Simulation summary

[r2SCAN] PdAl3 [Pnma, No. 62]: cell volume V (Z = 4) = 259.6 Å³, volume per atom = 16.22 Å³
[LDA] WSSe [R3m, No. 160]: volume of the conventional unit cell (hexagonal axes, 9 atoms) = 165.6 Å³
[PBEsol] Ag6Cu3AlIn2 [C2/m]: conventional cell volume (24 atoms) = 382.0 Å³
[r²SCAN+rVV10] AgSbTe2 [R3m, No. 160]: unit cell volume (hexagonal axes) = 377.4 Å³, number of atoms in the cell = 12
[AFQMC] BeO [F-43m, No. 216]: volume of the conventional unit cell = 55.53 Å³, number of atoms in the cell = 8
[PBE] YTeF [P4/nmm, No. 129]: cell volume = 124.5 Å³, number of atoms in the cell = 6
[PET-MAD-S 1.6 (machine-learned potential)] Cs4KF5 [I4, No. 79]: volume of the unit cell = 509.2 Å³, number of formula units Z = 2, volume per atom = 25.46 Å³
[GFN1-xTB (tight binding)] NbMo3S2Se6 [P-6m2, No. 187] (remark: doubtful: it relaxed to a cell whose proportions differ from the given one's by over 8%): volume of the unit cell (12 atoms) = 225.5 Å³
[PBE] rock salt TaC [Fm-3m, No. 225]: volume of the conventional unit cell = 89.86 Å³, number of atoms in the cell = 8
[r²SCAN+D3(BJ)] NaCdSb [Pnma, No. 62]: volume of the conventional unit cell (12 atoms) = 314.2 Å³, volume per atom = 26.18 Å³
[SevenNet-0 (machine-learned potential)] PbAl2HfO6 [R32, No. 155]: conventional cell volume (hexagonal axes) = 319.7 Å³, number of atoms in the cell = 30
[r2SCAN] Zr4CuSi [I422, No. 97]: unit cell volume (Z = 2) = 231.5 Å³
[r2SCAN] Zn7Ga11Sn7P25 [P1, No. 1]: cell volume = 1076 Å³, number of formula units Z = 1
[PBEsol] K2RbTi3P3Br6 [P-62m, No. 189]: cell volume V = 421.5 Å³, number of formula units Z = 1, volume per atom = 28.10 Å³
[r2SCAN] Hf2InN [P63/mmc]: volume of the conventional unit cell (8 atoms) = 133.2 Å³, volume per atom = 16.64 Å³
[r2SCAN] RbLaS2 [R-3m, No. 166]: volume of the conventional unit cell (hexagonal axes, Z = 3) = 370.1 Å³, volume per atom = 30.84 Å³
[r²SCANh] LuInO3 [Ibca, No. 73]: unit cell volume (80 atoms) = 1077 Å³
[r2SCAN] Hf2SnO6 [P21/c, No. 14]: unit cell volume (Z = 4) = 420.8 Å³
[MS-B86bl] Pd9Mg2Cd [P-3m1]: unit-cell volume = 184.5 Å³, number of formula units Z = 1
[r2SCAN] KBiHf2O6 [P4/mmm, No. 123]: volume of the conventional unit cell (Z = 1) = 136.5 Å³
[r2SCAN] Ag3Sb [Pmmn, No. 59]: volume of the conventional unit cell = 155.7 Å³, number of atoms in the cell = 8
[PBEsol] KZnP [P-6m2, No. 187]: cell volume V = 71.51 Å³, number of formula units Z = 1
[r²SCAN+rVV10] Zn2Ga10SiAs2Te13 [P1]: unit cell volume = 813.7 Å³, number of formula units Z = 1
[r²SCAN+rVV10] CdBeS2 [I-42d, No. 122]: conventional cell volume = 301.6 Å³, number of formula units Z = 4